DFT results

- lead fluoride sulfate (Pb2(SO4)F2) (C2/c), point defect V_O, Wyck. 8f, x/a = -0.01, y/b = 0.26, z/c = 0.61: r²SCAN with HSE06 band edges (remark: further charges may be stable) ZPL energy for electron capture by the +2 charge state 3.29 eV, relaxation energy E_rel (electron capture, initial charge +2) 3.09 eV, mean phonon energy ħω for electron capture at q = +2 13 meV, lower-bound estimate of the Huang–Rhys parameter S for electron trapping in charge state +2 241.5, configuration-coordinate crossing-point barrier for electron capture by the +2 charge state 0.00 eV
- BiTaO4 (Pnna), Bi on Ta's site: r²SCAN with HSE06 band edges (remark: further charges may be stable) ZPL energy for electron capture by the -1 charge state 2.32 eV, relaxation energy E_rel (electron capture, initial charge -1) 0.82 eV, mean phonon energy ħω for electron capture at q = -1 72 meV, lower-bound estimate of the Huang–Rhys parameter S for electron trapping in charge state -1 11.3, configuration-coordinate crossing-point barrier for electron capture by the -1 charge state 0.69 eV, luminescence band maximum for radiative capture of an electron by the defect with charge -1 1.50 eV
- Ba3Si2As4 (C2/c), Ge on As's site, site 8f at 0.25 0.2 0.29: r²SCAN+rVV10 with HSE06 band edges ZPL (h⁺ capture at q = -1) 0.85 eV, Franck–Condon relaxation energy on hole trapping by the -1 charge state 0.23 eV, average phonon energy for hole capture in charge state -1 26 meV, lower bound on the Huang–Rhys factor S for hole capture in charge state -1 8.9, classical activation energy for non-radiative capture of a hole by the defect with charge -1 0.41 eV, luminescence band maximum for radiative capture of a hole by the defect with charge -1 0.62 eV
- YSbSe3 (P21/m), interstitial Se: r²SCAN+rVV10 with HSE06 band edges (remark: further charges may be stable) ZPL energy for electron capture by the -1 charge state 1.03 eV, relaxation energy E_rel (electron capture, initial charge -1) 0.32 eV, mean phonon energy ħω for electron capture at q = -1 20 meV, lower-bound estimate of the Huang–Rhys parameter S for electron trapping in charge state -1 16.1, configuration-coordinate crossing-point barrier for electron capture by the -1 charge state 0.40 eV, luminescence band maximum for radiative capture of an electron by the defect with charge -1 0.71 eV
- KZrHP2O8 (P2/c), point defect K_i: r²SCAN with HSE06 band edges (remark: further charges may be stable) ZPL (h⁺ capture at q = 0) 4.80 eV, Franck–Condon relaxation energy on hole trapping by the 0 charge state 1.32 eV, average phonon energy for hole capture in charge state 0 100 meV, classical activation energy for non-radiative capture of a hole by the defect with charge 0 2.30 eV, luminescence band maximum for radiative capture of a hole by the defect with charge 0 3.48 eV, PL band width W(300 K) for hole capture by the 0 state 0.87 eV
- anhydrite II (calcium sulfate), point defect Li_Ca: r²SCAN with HSE06 band edges (remark: further charges may be stable) ZPL energy for electron capture by the 0 charge state 6.31 eV, relaxation energy E_rel (electron capture, initial charge 0) 1.44 eV, mean phonon energy ħω for electron capture at q = 0 79 meV, lower-bound estimate of the Huang–Rhys parameter S for electron trapping in charge state 0 18.3, configuration-coordinate crossing-point barrier for electron capture by the 0 charge state 4.11 eV, luminescence band maximum for radiative capture of an electron by the defect with charge 0 4.87 eV
- CdCu2GeSe2S2 (C2), point defect Co_Cu: r²SCAN with HSE06 band edges (remark: further charges may be stable) ZPL (h⁺ capture at q = 0) 0.90 eV, Franck–Condon relaxation energy on hole trapping by the 0 charge state 0.16 eV, average phonon energy for hole capture in charge state 0 20 meV, lower bound on the Huang–Rhys factor S for hole capture in charge state 0 8.2, classical activation energy for non-radiative capture of a hole by the defect with charge 0 0.85 eV, luminescence band maximum for radiative capture of a hole by the defect with charge 0 0.74 eV
- tin(IV) iodate (Sn(IO3)4) (P-1), point defect Li_i: r²SCAN+rVV10 with HSE06 band edges (remark: further charges may be stable) ZPL (h⁺ capture at q = 0) 3.04 eV, Franck–Condon relaxation energy on hole trapping by the 0 charge state 1.44 eV, average phonon energy for hole capture in charge state 0 52 meV, lower bound on the Huang–Rhys factor S for hole capture in charge state 0 27.6, classical activation energy for non-radiative capture of a hole by the defect with charge 0 0.44 eV, luminescence band maximum for radiative capture of a hole by the defect with charge 0 1.60 eV
- Cd2SeS (P3m1), point defect V_Se: r²SCAN+rVV10 with HSE06 band edges (remark: further charges may be stable) ZPL (h⁺ capture at q = +1) 1.23 eV, classical activation energy for non-radiative capture of a hole by the defect with charge +1 0.00 eV
- Cd2GeSiAs4 (I-4), point defect V_Ge: r²SCAN+rVV10 with HSE06 band edges (remark: further charges may be stable) ZPL (h⁺ capture at q = -3) 0.80 eV, Franck–Condon relaxation energy on hole trapping by the -3 charge state 0.11 eV, average phonon energy for hole capture in charge state -3 16 meV, lower bound on the Huang–Rhys factor S for hole capture in charge state -3 6.5, classical activation energy for non-radiative capture of a hole by the defect with charge -3 1.13 eV, luminescence band maximum for radiative capture of a hole by the defect with charge -3 0.69 eV
- Y3ONS2 (C2/m), point defect P_S, 4i Wyckoff site with reduced coordinates (0.36, 0, 0.53): r²SCAN with HSE06 band edges ZPL energy for electron capture by the 0 charge state 2.05 eV, relaxation energy E_rel (electron capture, initial charge 0) 0.52 eV, mean phonon energy ħω for electron capture at q = 0 38 meV, lower-bound estimate of the Huang–Rhys parameter S for electron trapping in charge state 0 13.6, luminescence band maximum for radiative capture of an electron by the defect with charge 0 1.53 eV
- BaCaGa4O8 (Imm2), O vacancy, site 4d at 0 0.33 0.08: r²SCAN with HSE06 band edges (remark: further charges may be stable) ZPL energy for electron capture by the +1 charge state 2.82 eV, relaxation energy E_rel (electron capture, initial charge +1) 1.39 eV, mean phonon energy ħω for electron capture at q = +1 47 meV, lower-bound estimate of the Huang–Rhys parameter S for electron trapping in charge state +1 29.8, configuration-coordinate crossing-point barrier for electron capture by the +1 charge state 0.37 eV, luminescence band maximum for radiative capture of an electron by the defect with charge +1 1.43 eV